Calculated properties

Crystal; Space group; Functional; Result
Tl2CaO2; R-3m; r2SCAN+rVV10; "field gradient Vzz (O) -0.34 ×10²¹ V/m²; field gradient's asymmetry (O) 0.00; quadrupole coupling size (O) 0.211 MHz; highest NQR line (O) 0.063 MHz"
Sc2FeRu2Rh3B2; Pbam; r²SCAN; "field gradient Vzz (Ru) -4.46 ×10²¹ V/m²; field gradient's asymmetry (Ru) 0.82; quadrupole coupling size (Ru) 49.7 MHz; highest NQR line (Ru) 13.5 MHz; field gradient Vzz (B) 0.38 ×10²¹ V/m²; field gradient's asymmetry (B) 0.16"
Cs4Pa3US12; Im-3m; r2SCAN+rVV10; "field gradient Vzz (Cs) -0.33 ×10²¹ V/m²; field gradient's asymmetry (Cs) 0.00; quadrupole coupling size (Cs) 0.028 MHz; highest NQR line (Cs) 0.006 MHz"
CsNa2Cd2Cl7; I4/mmm; r2SCAN+rVV10; "field gradient Vzz (Cs) -1.77 ×10²¹ V/m²; field gradient's asymmetry (Cs) 0.00; quadrupole coupling size (Cs) 0.147 MHz; highest NQR line (Cs) 0.031 MHz; field gradient Vzz (Na) 0.185 ×10²¹ V/m²; field gradient's asymmetry (Na) 0.00"
Li6Zr6HCl18; P1; r²SCAN; "field gradient Vzz (H) 0.093 ×10²¹ V/m²; field gradient's asymmetry (H) 0.12; quadrupole coupling size (H) 0.0064 MHz; highest NQR line (H) 0.005 MHz"
Gd2TeSe2; Immm; r2SCAN+rVV10; "field gradient Vzz (Gd) 1.74 ×10²¹ V/m²; field gradient's asymmetry (Gd) 0.62; quadrupole coupling size (Gd) 53.4 MHz; highest NQR line (Gd) 28.3 MHz; field gradient Vzz (Te) -6.51 ×10²¹ V/m²; field gradient's asymmetry (Te) 0.66"
Sc3Ni2RhSn3; P-62m; r²SCAN; "field gradient Vzz (Sc) 0.56 ×10²¹ V/m²; field gradient's asymmetry (Sc) 0.51; quadrupole coupling size (Sc) 2.96 MHz; highest NQR line (Sc) 0.616 MHz; field gradient Vzz (Ni) 4.93 ×10²¹ V/m²; field gradient's asymmetry (Ni) 0.00"
Mn3Ta2Se8; Pbam; r²SCAN; "field gradient Vzz (Ta) -12.5 ×10²¹ V/m²; field gradient's asymmetry (Ta) 0.07; quadrupole coupling size (Ta) 957 MHz; highest NQR line (Ta) 205 MHz"
YFe2Al10; Cmcm; r²SCAN; "field gradient Vzz (Y) 0.76 ×10²¹ V/m²; field gradient's asymmetry (Y) 0.54; field gradient Vzz (Fe) 0.88 ×10²¹ V/m²; field gradient's asymmetry (Fe) 0.48"
reidite (ZrSiO4); -; r²SCAN; "field gradient Vzz (Zr) 1.01 ×10²¹ V/m²; field gradient's asymmetry (Zr) 0.00; quadrupole coupling size (Zr) 4.30 MHz; highest NQR line (Zr) 1.29 MHz; field gradient Vzz (Si) 3.21 ×10²¹ V/m²; field gradient's asymmetry (Si) 0.00"
ordered SrMg0.5Zn1.5Si2; P-4m2; r²SCAN; "field gradient Vzz (Sr) 2.63 ×10²¹ V/m²; field gradient's asymmetry (Sr) 0.37; quadrupole coupling size (Sr) 19.4 MHz; highest NQR line (Sr) 3.20 MHz; field gradient Vzz (Mg) -0.89 ×10²¹ V/m²; field gradient's asymmetry (Mg) 0.00"
NaPuSeS; R3m; r²SCAN; "field gradient Vzz (S) 0.46 ×10²¹ V/m²; field gradient's asymmetry (S) 0.70; quadrupole coupling size (S) 0.764 MHz; highest NQR line (S) 0.412 MHz"